| formula | space group | theory | elastic constant (C11) [GPa] | elastic constant (C12) [GPa] | elastic constant (C13) [GPa] | elastic constant (C33) [GPa] | elastic constant (C44) [GPa] | elastic constant (C66) [GPa] |
|---|---|---|---|---|---|---|---|---|
| Co2 Ge2 Sc1 | No. 139 | DFT (r2SCAN) | 200 | 74.4 | 75.8 | 237 | 75.5 | 94.7 |